| formula | symmetry | method | reflectivity at 450 nm [%] | reflectivity at 550 nm [%] | reflectivity at 633 nm [%] | reflectivity at 650 nm [%] |
|---|---|---|---|---|---|---|
| TiZrC2 | R-3m | r2SCAN | 42 | 44 | 46 | 47 |